Simulation summary

According to r2SCAN meta-GGA, orthorhombic manganese gallium carbide Mn4GaC2 (space group No. 63) has a field gradient Vzz (Ga) of 3.05 ×10²¹ V/m², a field gradient's asymmetry (Ga) of 0.53, a quadrupole coupling size (Ga) of 12.6 MHz, a highest NQR line (Ga) of 6.59 MHz, a field gradient Vzz (C) of -0.64 ×10²¹ V/m² and a field gradient's asymmetry (C) of 0.87.
At the r²SCAN+rVV10 level, monoclinic HgIn2ICl (space group No. 12) shows a formation energy of -0.56 eV/atom.
According to rev-vdW-DF2, body-centered cubic sulfur(VI) fluoride has a magnetic moment of 0.00 μB/atom.
According to r2SCAN meta-GGA, Ba9MnSn8Ge9 (space group R3m) (remark: the magnetic order is undecided) has a magnetic moment of 0.19 μB/atom.
According to r2SCAN meta-GGA, orthorhombic Co3Ga2Sn2 intermetallic (space group No. 71) has a density of 8.80 g/cm³, an energy above competing phases of 115 meV/atom, a cohesive energy of 3.76 eV/atom and a states at Fermi level of 0.38 per eV per atom.
According to r²SCAN+rVV10, monoclinic NiTeSe2 (space group No. 4) has an electron mass within layers of 0.37 m_e, an electron density of states mass of 1.8 m_e, an effective density of conduction states at 300 K of 6.2e+19 per cm³, a distance to the next conduction band of 0.00 eV, a hole mass of 1.4 m_e and a hole mass within layers of 2.3 m_e.
At the BEEF-vdW level, Pb2Cd2SSe3 (space group Cm) shows a calculated smallest direct gap of 0.915 eV.
At the r2SCAN meta-GGA level, Sc2ZrGaN (space group P4/mmm) shows a mean Bader basin volume (Sc) of 11.5 Å³, a mean Bader basin volume (Zr) of 16.6 Å³, a mean Bader basin volume (Ga) of 31.2 Å³ and a mean Bader basin volume (N) of 13.3 Å³.
At the HSE06 hybrid DFT level, the neutral point defect Sn_Ge (site 3 of 3) in rhombohedral SnGe3S2Se2 (space group No. 160) (32-atom cell) shows a calculated gap between filled and empty levels of 0.188 eV.
At the r2SCAN meta-GGA level, the (101) orthorhombic barium lanthanum copper sulfide BaLaCuS3 surface (space group No. 62) (outermost layer S, subsurface S, from the bulk band edges) shows a surface electron affinity of 3.78 eV.
According to GGA-PBEsol, the point defect Co_Ti in L12 TiPt3 (1 in 8) has a spin polarisation near the Fermi level of -23.70 %, a net spin moment of the cell of 2.901 μB and a largest spin moment on one atom of 2.100 μB.
At the r2SCAN meta-GGA level, monoclinic Ba8NiPdAu2 intermetallic (space group No. 10) shows an electrons per atom (filled shells, Ba 5p) of 6.0, a band centre from the Fermi level (filled shells, Ba 5p) of -14.47 eV, an electrons per atom (filled shells, Ni 3d) of 9.2, a band centre from the Fermi level (filled shells, Ni 3d) of -1.44 eV, an electrons per atom (filled shells, Pd 4d) of 9.7 and a band centre from the Fermi level (filled shells, Pd 4d) of -2.96 eV.
According to HSE06 hybrid DFT, anosovite-type tritantalum pentanitride has a calculated band gap of 2.26 eV.
At the r²SCAN + spin-orbit coupling level, InAsS (space group P21/m) (remark: The undoped crystal's own electrons and holes change the coefficient by 10 μV/K or more up to 10²⁰ per cm³ at 300 K, up to 10²⁰ at 600 K and up to 10²⁰ at 900 K, and the second set's often at heavier doping and lower temperature too. Those values, of which some even have their sign reversed, hang on the overlap, and on giving electrons and holes the same relaxation time. r2SCAN can close a real gap. HSE06 gives these bands no gap) shows a undoped Seebeck coefficient with scattering by density of states (300 K) of 48 μV/K, a undoped Seebeck coefficient with scattering by density of states (600 K) of 48 μV/K and a undoped Seebeck coefficient with scattering by density of states (900 K) of 42 μV/K.
At the r²SCAN+U+rVV10 level, monoclinic indium titanium vanadium chloride InTiVCl6 (space group No. 15) shows a distance to the next valence band of its spin of 0.00 eV.
According to HSE06 hybrid DFT, HfTi2N (space group Cmmm) has a density of states within about 0.2 eV of the Fermi level of 0.272 states/eV per atom and a mean Fermi velocity of 5.567 10⁵ m/s.